| compound | space group | method | result |
|---|---|---|---|
| LaCuOTe | P4/nmm | LDA+U | conventional cell volume 153.3 Å³; number of formula units Z 2 |
| V13S24 | P-31m | r2SCAN meta-GGA | conventional cell volume 667.1 Å³; number of atoms in the cell 37; volume per atom 18.03 Å³ |
| TiGe3 | I4/mmm | DFT (PBEsol) | conventional cell volume (Z = 2) 132.1 Å³; volume per atom 16.51 Å³ |
| Li2TiO3 | C2/c | MACE-MPA-0 (machine-learned potential) | conventional cell volume (Z = 4) 215.3 Å³ |
| Ba12In3O4 | Im-3 | r2SCAN+rVV10 | conventional cell volume (Z = 2) 1317 Å³ |
| Ba2GaVN4 | Cmc2_1 | r2SCAN meta-GGA | conventional cell volume (32 atoms) 534.1 Å³; volume per atom 16.69 Å³ |
| Sc2NiSi3 | Amm2 | r2SCAN meta-GGA | conventional cell volume (12 atoms) 185.6 Å³ |
| K3Rb2AuO2Te | P-4m2 | r2SCAN meta-GGA | conventional cell volume (9 atoms) 283.8 Å³ |
| LiScTe2 | Pmma | PET-MAD-S 1.6 (machine-learned potential) | conventional cell volume 210.2 Å³; number of atoms in the cell 8 |
| LaVON2 | Cmcm | DFT (PBE) | conventional cell volume (20 atoms) 319.2 Å³; volume per atom 15.96 Å³ |
| CaZn3O4 | Cm | DFT (PBEsol) | conventional cell volume (16 atoms) 208.8 Å³ |
| SrGeTeO6 | P312 | DFT (PBEsol) | conventional cell volume 121.8 Å³; number of formula units Z 1 |
| CoAgCu5 | R3m | DFT (PBEsol) | conventional cell volume (hexagonal axes) 253.5 Å³; number of formula units Z 3 |
| Mo2NbRu2Cu | P4mm | PET-OMat-S (machine-learned potential) | conventional cell volume (Z = 1) 89.69 Å³ |
| KZrS2F | Pnma | r2SCAN+rVV10 | conventional cell volume 476.8 Å³; number of atoms in the cell 20; volume per atom 23.84 Å³ |
| Cs4CdZnSi2 | C2/m | DFT (PBEsol) | conventional cell volume 600.5 Å³; number of atoms in the cell 16 |
| YCsO2 | P63/mmc | DFT (PBEsol) | conventional cell volume (8 atoms) 161.2 Å³ |
| Rb2CoF6 | Fm-3m | r2SCAN meta-GGA | conventional cell volume 603.6 Å³; number of atoms in the cell 36 |
| KHfS2 | R-3m | DFT-LDA | conventional cell volume (hexagonal axes) 246.4 Å³; number of formula units Z 3 |
| In3P2As | C222 | PET-OMat-S (machine-learned potential) | conventional cell volume 659.5 Å³; number of formula units Z 4 |
| LuAl3N4 | P3m1 | DFT (PBEsol) | conventional cell volume (Z = 1) 94.71 Å³ |
| WAl12 | Im-3 | r2SCAN meta-GGA | conventional cell volume (Z = 2) 428.5 Å³ |
| Ca2LaRuO6 | Pc | r2SCAN meta-GGA | conventional cell volume (Z = 2) 264.6 Å³ |
| CsHfF5 | P1 | r2SCAN meta-GGA | conventional cell volume (Z = 1) 116.5 Å³ |
| SrPt2B2C | I4/mmm | r2SCAN+rVV10 | conventional cell volume (12 atoms) 160.0 Å³ |
| Na2ClI | I-42d | r2SCAN meta-GGA | conventional cell volume 577.6 Å³; number of formula units Z 4 |
| Rb2MgI4 | I4/mmm | r2SCAN+rVV10 | conventional cell volume 595.6 Å³; number of atoms in the cell 14 |
| Zr3US4Se4 | Pm | DFT (PBEsol) | conventional cell volume 228.5 Å³; number of formula units Z 1 |
| Pt2Ag2Zn | I4/mmm | DFT (PBEsol) | conventional cell volume (10 atoms) 151.7 Å³ |
| BiNbReO6 | P-1 | HSE06 hybrid DFT | conventional cell volume (18 atoms) 228.1 Å³ |
| Cs2H2TeSe | P1 | HSE06 hybrid DFT | conventional cell volume 230.5 Å³; number of formula units Z 1; volume per atom 38.42 Å³ |
| Cd4GeS6 | Cc | HSE06 hybrid DFT | conventional cell volume 1062 Å³; number of atoms in the cell 44 |